At the DFT (r2SCAN) level, SmIr2Ge2 (P4/nmm) shows an electrons per atom (filled shells, Ge 4p) of 2.8 and a band centre from the Fermi level (filled shells, Ge 4p) of -4.10 eV.
At the DFT (r2SCAN) level, rhombohedral Al7Cu2La3 (R-3m) shows a states at the Fermi level of 0.45 per eV per atom.
At the r²SCAN+rVV10 level, a disordered solid solution of (BixAu1−x)2Se3 (x = 0.639) (R-3m) (remark: The cell didn't keep the structure that is given, since its atoms moved up to 1.1 Å from their sites and its layers have bonded to each other (one Se-Se contact between them has closed from 3.48 to 2.35 Å), so its values are those of a distorted form) shows a mixing energy of 46.1 meV/atom, an interaction parameter of 0.500 eV per shared site, a density of 7.93 g/cm³ and a volume above Vegard's law of 5.3 %.
According to r²SCAN+U shifted to the HSE06 gap, monoclinic MnPo2O6 (P21/c) has a refractive index at long wavelengths of 2.34, an electronic permittivity of 5.50, a refractive index at 589 nm of 2.45, a birefringence at long wavelengths of 0.125, a birefringence at 589 nm of 0.149 and a Abbe number of 17.
At the DFT (r2SCAN) level, trigonal BeSrSbH (P3m1) (+3% uniaxial deformation along [0001]) shows a lowest optical phonon at the zone centre (negative if imaginary) of 115.0 cm⁻¹.
At the HSE06+SOC level, orthorhombic MgCaSrAs2 (Cmc21) shows a undoped Seebeck coefficient (900 K) of -248 μV/K.
According to DFT (r2SCAN), tetragonal InZn7La2 (P-4m2) has a quadrupole coupling size (In) of 171 MHz and a highest NQR line (In) of 28.5 MHz.
According to r²SCAN+rVV10 shifted to the HSE06 gap, triclinic LiH7S4O16 (P1) has a refractive index at long wavelengths of 1.56, an electronic permittivity of 2.44, a refractive index at 589 nm of 1.57, a birefringence at long wavelengths of 0.066, a birefringence at 589 nm of 0.068 and a Abbe number of 90.